First-principles data

## CuPtF6 in P-1, No. 2
GW (G₀W₀@r2SCAN) results
distance between the two spins' valence tops: 0.67 eV
distance between the two spins' conduction bottoms: 1.28 eV
quasiparticle weight at valence top: 0.62
quasiparticle weight at conduction bottom: 0.62